Simulation summary

MgGaF5 (P-1) | GGA-PBEsol (remark: doubtful) | mean nearest-neighbour (NN) spacing 1.843 Å | lattice parameter a 3.576 Å | b-axis lattice constant 5.203 Å | unit-cell edge length c 5.268 Å | average distance from the Ga site to its 4 nearest neighbors 1.887 Å
Bi6RuO12 (R-3) | r²SCAN | D_calc 9.02 g/cm³ | energy relative to the most stable decomposition products 25 meV atom⁻¹ | energy of cohesion 4.03 eV atom⁻¹ | electronic density of states at the Fermi level N(E_F) 0.23 per eV per atom
Fm-3m RbBr(100) on Fd-3m C(100) | r²SCAN+rVV10 | interfacial work of separation 0.31 J m-2 | minimum atom–atom distance between film and substrate 3.42 Å | interface dipole potential -0.73 eV
Zr3N4 (C2/m) | r²SCAN (remark: doubtful) | mean electronic dielectric constant ε_∞ 9.195 | n_∞ (orientational average) 3.032; vs lab value: Zr3N4 (phase not stated): refractive index 3.2
AlCrGeSe5 (P21/c) | r²SCAN+rVV10 | atomic volume 27.4 Å³ per atom
EuMgH4 (Cmc21) | r²SCAN | m_h* along a 2.9 m_0 | hole effective mass along [001] 5.4 m_0 | m_h* along b 24 m_0
NbTi3Sb2P2 (P3m1) | PET-OMat-S (machine-learned potential) | wavenumber of the lowest-lying optical phonon at the Brillouin zone centre (negative if imaginary) 92.19 cm⁻¹
ordered Cd0.4Hg0.2Zn0.4Se (R3m) | Stillinger-Weber (force field) | wavenumber of the lowest-lying optical phonon at the Brillouin zone centre (negative if imaginary) 32.40 cm⁻¹
CeLiGe (P63/mmc) | rev-vdW-DF2 | atomic volume 21.0 Å³ per atom
ordered CaCd0.5Zn0.5Se2 (Amm2) | r²SCAN+D4 | direction-averaged hole mass m_h (harmonic mean) 1.581 m_0
Hf5BAs3 (P63/mcm) | r²SCAN | theoretical band gap E_g 0.00 eV
Y4AuGaO (Cmcm) | r²SCAN | Y 4d orbital occupancy per atom 1.9 | normalized first moment of the occupied Y 4d projected density of states about E_F -2.28 eV | Au 5d orbital occupancy per atom 9.5 | normalized first moment of the occupied Au 5d projected density of states about E_F -5.12 eV | Ga 4s orbital occupancy per atom 1.2 | normalized first moment of the occupied Ga 4s projected density of states about E_F -6.35 eV
Hf3P4 (I-43d) | r²SCAN+rVV10 | atomic volume 17.0 Å³ per atom
C32H36N2 (P-1) | r²SCAN+rVV10 | C–H nearest-neighbor distance 1.08 Å | C–C nearest-neighbor distance 1.35 Å | C–N nearest-neighbor distance 1.41 Å
amorphous Si58H42 at 1.776 g/cm³ | r²SCAN+rVV10 (remark: a learned potential made the glass; this method failed its lab check; its conductivities tend to be low) | thermal conductivity (Allen-Feldman, 600 K) 0.481 W m-1 K-1
Ti3Ni4Sb4 (I-42m), temp. 300 K | r²SCAN | median free path of the heat carriers 120 nm | median v_g of heat-carrying phonons 2.9 km s⁻¹ | median relaxation time τ of the heat carriers 39 ps
CO2 (Pa-3), at 4 gigapascals | PET-OMAD-S+D3(BJ) (machine-learned potential) | wavenumber of the lowest-lying optical phonon at the Brillouin zone centre (negative if imaginary) 99.23 cm⁻¹
Ba6Au5Sn (Immm) | r²SCAN | imaginary part of the interband dielectric function at 3 eV 4.4 | imaginary part of the interband dielectric function at 5 eV 5.8
Ba2FeMoO6 (P4/mmm) | vdW-DF | theoretical band gap E_g 0.00 eV
Al2Te5 (C2/m) | GGA-PBEsol | formation energy per atom -0.06 eV atom⁻¹
RhAu8 (I4/mmm), uniaxially strained by +1.5% along [001] | r²SCAN | strain averaged over the two transverse directions -0.660 %
Mg2Pd4Cu2B (I4/mmm) | r²SCAN | magnitude of C_Q(Pd) 61.0 MHz | maximum palladium nuclear quadrupole resonance (NQR) frequency 16.7 MHz | principal component of the electric field gradient at the copper site -0.90 ×10²¹ V/m² | quadrupole asymmetry parameter for copper 0.00 | magnitude of C_Q(Cu) 4.80 MHz | maximum copper nuclear quadrupole resonance (NQR) frequency 2.40 MHz
BaCaNiZn (R3m) | r²SCAN+rVV10 | Bader partial charge averaged over Ba sites 0.85 e | Bader partial charge averaged over Ca sites 0.94 e | Bader partial charge averaged over Ni sites -1.15 e | Bader partial charge averaged over Zn sites -0.65 e
Ca2ZrO4 (Pbam) | QSGW with the vertex | vertex-corrected QSGW band gap 7.22 eV | vertex-corrected QSGW direct band gap 7.22 eV
K2MgPuSe4 (P2/m) | r²SCAN+rVV10 | K 3p orbital occupancy per atom 6.0 | occupied K 3p band centre relative to the VBM -13.26 eV | Pu 6d orbital occupancy per atom 2.4 | Pu 5f orbital occupancy per atom 5.1 | occupied Pu 5f band centre relative to the VBM -1.17 eV | Se 4p orbital occupancy per atom 4.9
Sn3PO4F3 (R3) | r²SCAN | ε_s 16.0
ZnCd2O3 (Cmc21) | r²SCAN | D_calc 6.422 g/cm³ | mean nearest-neighbour (NN) spacing 2.040 Å | lattice parameter a 10.55 Å | b-axis lattice constant 6.079 Å | unit-cell edge length c 5.457 Å | average distance between Zn and its 4 nearest neighbours 1.968 Å
Y2Sc4S9 (P-3c1) | r²SCAN | electron effective mass m* 1.90 m_0
C4H7CdIN2OS2 (P21/c) | r²SCAN+rVV10 | formation energy per atom -0.27 eV atom⁻¹
NiPS3 (C2/m) | r²SCAN+rVV10 | D_calc 3.33 g/cm³ | energy relative to the most stable decomposition products -63 meV atom⁻¹ | energy of cohesion 3.97 eV atom⁻¹
Na3CoO3(11-2) (P-1), terminated by Na over O | r²SCAN+U | surface energy per unit area 0.60 J m-2
orthorhombic CuGeO3 (Pmma), at 600 K | r²SCAN+rVV10 | lattice thermal conductivity κ_L 4.7 W m-1 K-1 | phonon thermal conductivity of the isotopically pure crystal 4.7 W m-1 K-1 | lattice thermal conductivity including grain-boundary scattering (100 nm grains) 4.0 W m-1 K-1 | lattice contribution to the thermal diffusivity 1.5 mm²/s | volumetric specific heat at constant volume 3.22 MJ/(m³ K) | C_v-weighted anharmonic phonon linewidth as % of frequency 4.2